Computed values

With r2SCAN+U, we obtain for quadruple perovskite GdCu3Fe4O12 (T = 600 K) a lattice thermal conductivity without isotope scattering of 3.2 W m⁻¹ K⁻¹, a constant-volume volumetric heat capacity ρc_v of 3.83 MJ/(m³ K), a specific-heat-weighted anharmonic phonon linewidth in percent of frequency of 4.4 and a 3rd-order/2nd-order force ratio in percent for thermal displacements with classical statistics of 20.

With r2SCAN, we obtain for Na3SbO3 (space group No. 217) (T = 300 K) a lattice thermal conductivity without isotope scattering of 3.0 W m⁻¹ K⁻¹, a constant-volume volumetric heat capacity ρc_v of 2.32 MJ/(m³ K), a specific-heat-weighted anharmonic phonon linewidth in percent of frequency of 2.8 and a 3rd-order/2nd-order force ratio in percent for thermal displacements with classical statistics of 21.